Calculated properties

| formula | symmetry | method | result |
|---|---|---|---|
| AgNSr2 | R-3m | r²SCAN+rVV10 | gap slope with pressure 9.9 meV/GPa; calculated gap slope with log volume -0.41 eV; calculated least direct gap slope with log volume 2.71 eV; hydrostatic bulk modulus 41.8 GPa |
| FePd5Zn4 | P4/mmm | r²SCAN | permittivity at 633 nm (ε1) -8.3; permittivity at 633 nm (ε2) 13 |